Simulation summary

According to DFT-r2SCAN, a hexagonal pentavanadium trisilicide(10-10) slab (top layer Si, then V) has a directionally averaged tensile surface stress of 4.1 N/m.
At the DFT-r2SCAN level, the (110) surface of NbPd2 (Immm) (ending in NbPd2 over NbPd2) shows a directionally averaged tensile surface stress of 2.1 N/m.
At the r²SCAN+rVV10 level, a Tl2HgSnSe4(100) slab (I-42m, no. 121) (top layer 2 Se, then Tl2HgSn) shows a directionally averaged tensile surface stress of 0.2 N/m.
At the DFT-r2SCAN level, a Zn4SeS3(11-20) slab (R3m, no. 160) (top layer Zn4SeS3, then Zn4SeS3) shows a directionally averaged tensile surface stress of 0.3 N/m.
At the DFT-r2SCAN level, a LaB2C2(001) slab (P4/mbm, no. 127) (top layer half a plane of La, then B2C2) shows a directionally averaged tensile surface stress of 1.6 N/m.
At the DFT-r2SCAN level, the (100) surface of Y3Zn4Si4 (Immm) (ending in Y3Zn4Si4 over Y3Zn4Si4) shows a directionally averaged tensile surface stress of 1.0 N/m.
According to DFT-r2SCAN, a CoNiAs4(110) slab (P2/m, no. 10) (top layer 2 As, then CoNi) has a directionally averaged tensile surface stress of -0.2 N/m.
At the DFT-r2SCAN level, a CrB-type ScGa(110) slab (top layer Sc, then Ga) shows a directionally averaged tensile surface stress of -0.5 N/m.
At the r²SCAN+rVV10 level, a HgCdTe2(11-20) slab (P3m1, no. 156) (top layer HgCdTe2, then HgCdTe2) shows a directionally averaged tensile surface stress of 0.3 N/m.
At the DFT-r2SCAN level, a CrB-type YGe(010) slab (top layer Y, then Ge) shows a directionally averaged tensile surface stress of 1.0 N/m.
At the DFT-r2SCAN level, the (10-11) surface of Zr5GeSb3 (P63/mcm) (ending in half a plane of Zr2Ge over Sb) shows a directionally averaged tensile surface stress of 1.6 N/m.
According to DFT-r2SCAN, the (111) surface of YRh3C (Pm-3m) (ending in half a plane of C over YRh3) has a directionally averaged tensile surface stress of 2.0 N/m.
At the DFT-r2SCAN level, the (101) surface of Ag3Sn (I4/mmm) (ending in half a plane of Ag over Ag and Sn) shows a directionally averaged tensile surface stress of 0.5 N/m.
According to DFT-r2SCAN, the (11-1) surface of V2S3 (P-1) (ending in 3 S over 4 V) has a directionally averaged tensile surface stress of 0.5 N/m.
According to DFT-r2SCAN, a cobalt monoboride(210) slab (Pnma, no. 62) (top layer B, then Co) has a directionally averaged tensile surface stress of 4.7 N/m.
At the DFT-r2SCAN level, a Ba3SrTa2O9(0001) slab (P-3m1, no. 164) (top layer half a plane of Sr, then Ba) shows a directionally averaged tensile surface stress of 0.7 N/m.